Formula  Space group  Functional  Result
hcp Os  -  GGA-PBE  cell volume V 28.54 Å³; number of atoms in the cell 2
WReS$_2$Se$_2$  P3m1, trigonal  PBE+D3(BJ)  cell volume V 221.4 Å³; number of atoms in the cell 12; volume per atom 18.45 Å³